Simulation summary

compound  space group  case  theory  remark  lattice contribution to the thermal conductivity along a within one grain of size 100 nm [W m⁻¹ K⁻¹]  κ_L along b in a single 100 nm grain [W m⁻¹ K⁻¹]  lattice thermal conductivity along the c axis within a single 100 nm grain [W m⁻¹ K⁻¹]
orthorhombic cobalt phosphosulphide  Pbca, orthorhombic  T = 600 K  DFT-r2SCAN  -  13  13  11
rhombohedral Rb4LaCe3S8  R-3m, rhombohedral  T = 300 K  r2SCAN+rVV10  -  3.0  3.0  1.6
trigonal MgZn2F6  P-31m, trigonal  T = 600 K  DFT-r2SCAN  -  2.7  2.7  2.6
tetragonal Cu2CrS4  I-42m, tetragonal  T = 600 K  r2SCAN+rVV10  -  4.0  4.0  0.64
trigonal SrCu2GeS4  P3221, trigonal  T = 300 K  DFT-r2SCAN  -  1.2  1.2  1.1
monoclinic Sc2VTe4  Cm, monoclinic  T = 600 K  r2SCAN+rVV10  -  1.3  2.1  1.2
Al3BC3  P63cm  at 600 K  DFT-r2SCAN  -  13  13  4.7
monoclinic PdGaTeO6  C2/c, monoclinic  T = 600 K  DFT-r2SCAN  -  4.8  4.6  3.8
double perovskite Sr2CoTeO6  -  T = 300 K  r2SCAN+U  -  2.3  2.3  2.2
ZnAlBS4  I-4  at 600 K  DFT-r2SCAN  -  3.1  3.1  3.8
zhangpeishanite (barium chlorofluoride)  -  T = 300 K  DFT-r2SCAN  -  2.6  2.6  1.6
FeAs2O6  C2/m  at 600 K  r2SCAN+U  -  7.9  7.5  3.4
tetragonal PdInTaO6  P42nm, tetragonal  T = 300 K  DFT-r2SCAN  -  8.7  8.7  7.5
BeGeSb2  I-42d  at 600 K  r2SCAN+rVV10  -  6.6  6.6  5.8
AgInGa4Te8  C2  at 600 K  r2SCAN+rVV10  -  0.84  0.88  0.82
rhombohedral arsenous iodide  R-3, rhombohedral  T = 300 K  r2SCAN+rVV10  -  0.63  0.63  0.29
monoclinic Ba3SnP3  P21/c, monoclinic  T = 600 K  r2SCAN+rVV10  -  0.40  0.39  0.48
orthorhombic Ba2TaAs3  Cmcm, orthorhombic  T = 600 K  r2SCAN+rVV10  metallic, and in good metals electrons carry most of the heat; the lattice part leaves out scattering by electrons, so may be too high  0.88  0.86  1.4
orthorhombic MgZnSnO4  Imma, orthorhombic  T = 600 K  DFT-r2SCAN  -  5.3  6.5  4.7
rhombohedral magnesium monoxide  R-3m, rhombohedral  T = 600 K  DFT-r2SCAN  -  10  10  6.2
monoclinic MgTiSiO5  Cc, monoclinic  T = 600 K  DFT-r2SCAN  -  2.3  2.9  2.5
monoclinic BiSbTe3  P21/m, monoclinic  T = 300 K  r2SCAN+rVV10  -  0.44  0.84  0.46
MgBeS2  I-42d  at 300 K  DFT-r2SCAN  -  13  13  11
Ba3InRhO6  R-3c  at 300 K  DFT-r2SCAN  -  3.0  3.0  6.1